First-principles data

- rhombohedral CaNi4O8 (R-3m, rhombohedral): r2SCAN+U shifted to the HSE06 gap refractive index in the long-wavelength limit 2.47, ε∞ 6.09, refractive index n (λ = 589 nm) 2.78, Δn (long-wavelength limit) 0.466, birefringence (λ = 589 nm) 0.680, threshold energy for direct absorption of 1 per micrometer 2.29 eV
- rhombohedral KGdPo2 (R-3m, rhombohedral): HSE06 calculated Eg^dir 1.64 eV, calculated Eg^SOC 0.95 eV
- tetragonal CaPdGa2Ge (I4mm, tetragonal): PBEsol min. optical phonon freq. at Γ (imag. as negative) 94.32 cm⁻¹
- rhombohedral NaLuSe2 (R-3m, rhombohedral): HSE06 calculated minimum direct band gap 3.936 eV
- K2BaSn2S4 (C2/m): r2SCAN+rVV10 electron DOS mass mde 0.67 m_0, 300 K effective density of conduction-band states NC 1.4e+19 per cm³, energy distance from the lowest conduction band to the next 1.08 eV, hole effective mass 0.65 m_0, hole DOS mass mdh 3.1 m_0, valence-band effective DOS at 300 K 1.3e+20 per cm³
- orthorhombic MoAl3Cu2 (Imm2, orthorhombic): HSE06 (remark: doubtful: the cell and its end members may not have kept one structure) ΔH_mix relative to MoAl5 (R32) and MoCu5 (R32) -198.1 meV atom⁻¹
- monoclinic Ba2CuSi2O7: r2SCAN+U ΔE_hull 24 meV atom⁻¹, density ρ 4.66 g/cc
- triclinic BiMgMnO6 (P-1, triclinic): r2SCAN O 2p orbital occupancy per atom 4.9, O 2p-band center vs. VBM (occupied states) -2.70 eV
- half-Heusler LiMgP (F-43m): HSE06 net spin moment 0.00 μ_B/atom
- rhombohedral Sc2GeS (R-3m, rhombohedral): r2SCAN unit-cell edge length a 3.784 Å, lattice parameter c 18.86 Å
- orthorhombic CaAg3Sb2 (Immm, orthorhombic): r2SCAN abs. cross section per particle volume (small sphere in water, 400–700 nm) 9.6 μm²/μm³, abs. cross section per particle volume (small sphere in water, 700–1350 nm) 2.9 μm²/μm³
- cubic NiRhZnIn (F-43m, cubic): r2SCAN mean Bader basin volume V_Bader of Ni 13.0 Å³, mean Bader basin volume V_Bader of Rh 17.6 Å³, mean Bader basin volume V_Bader of Zn 11.8 Å³, mean Bader basin volume V_Bader of In 14.7 Å³
- Tl2ZnSnS4 (I-42m): r2SCAN calculated VBM–CBM gap 1.11 eV
- monoclinic Zn2MnPd2O8 (C2/m, monoclinic), T = 300 K: r2SCAN median group velocity of heat-carrying phonons along the direction of highest thermal conductivity 3.1 km/s, median lifetime of phonons carrying heat along the best-conducting direction 26 ps
- Mg0.9Lu0.1O1.05/GaN interface: dielectric-dependent PBE0 (remark: a learned potential made the glass) calculated gate dielectric bandgap 5.681 eV
- C9H16O (P31): r2SCAN+rVV10 elastic stiffness constant C15 1.8 GPa
- monoclinic Sc2BiSe (C2/m, monoclinic): PET-MAD-S 1.6 (machine-learned potential) B0 63 GPa
- ZrB12 contact on 4H-SiC(0001): r2SCAN interfacial energy γ 1.38 J m⁻²
- hexagonal Sc2CrAl3 (P63/mmc, hexagonal): r2SCAN electric field gradient Vzz at Sc 1.45 ×10²¹ V/m², asymmetry parameter of the electric field gradient at Sc 0.00, Sc quadrupolar coupling constant CQ (absolute value) 7.73 MHz, highest NQR transition frequency for Sc 1.66 MHz, electric field gradient Vzz at Cr 0.85 ×10²¹ V/m², asymmetry parameter of the electric field gradient at Cr 0.00
- tetragonal Sr2FeO3F (101) (P4/nmm, tetragonal), outermost layer half a plane of Fe2O2, subsurface OF: r2SCAN+U outward shift δz of outer Fe atoms with respect to mid-slab -0.12 Å, outward shift δz of outer O atoms with respect to mid-slab 0.10 Å
- Mo2Ru2CoIrSi6 (Fmm2), +1.2% shear strain between [010] and [001]: PET-OMAD-S (machine-learned potential) strain energy 0.296 meV atom⁻¹, shearing stress (τ) 0.556 GPa
- monoclinic La2Ru2Al2C (C2/m, monoclinic): PBEsol average DOS within approximately ±0.2 eV of the Fermi level 0.601 states/eV per atom
- orthorhombic Ca2AgCoN2 (Pmmm, orthorhombic): r2SCAN hole effective mass along the c axis 0.17 m_0, mh* (∥ a) 0.64 m_0, b-axis hole mass mh,b 1.8 m_0
- cubic ThPt4Ge12 (Im-3, cubic): r2SCAN D(EF) 0.41 per eV per atom
- orthorhombic SiSe2 (Ibam, orthorhombic), at 6 GPa: LDA min. optical phonon freq. at Γ (imag. as negative) 90.60 cm⁻¹
- La2Ir4GaPb3 (P-4m2): TASK average DOS within approximately ±0.2 eV of the Fermi level 0.505 states/eV per atom
- tetragonal Al4SnSiTe2 (I-4, tetragonal), +1% equibiaxial strain in (001): LDA calculated VBM–CBM gap 0.94 eV
- monoclinic KCdI2Br (P21/m, monoclinic): r2SCAN+rVV10 Br 4p orbital occupancy per atom 5.7, Br 4p-band center vs. VBM (occupied states) -1.30 eV
- rhombohedral ordered Cd0.75Zn0.25Te (R3m, rhombohedral): r2SCAN average electron effective mass 0.10 m_0
- orthorhombic MgPdAuGa (Pmmm, orthorhombic): r2SCAN bare Drude plasma energy 8.10 eV, minimum Drude plasma frequency over polarization directions 7.49 eV, ħω of the lowest plasmon 11.14 eV, plasmonic quality factor −ε1/ε2 at 633 nm 1.0, absorptance averaged over the solar spectrum in the opaque limit 25 %, daylight transmittance of a 10 nm film 32 %
- MgZn3Se4 (P-43m), Li on Zn's site, in the growth that favours it most: r2SCAN with HSE06 band edges (remark: further charges may be stable) defect formation energy ΔHD,q (q = +1, EF = EV) 1.22 eV, defect formation energy ΔHD,q (q = 0, EF = EV) 0.99 eV, defect formation energy ΔHD,q (q = -1, EF = EV) 1.39 eV
- orthorhombic Cr6BC3 (Amm2, orthorhombic): r2SCAN logarithmic derivative of the magnetic moment with respect to volume 4.52, bulk modulus under hydrostatic loading 214 GPa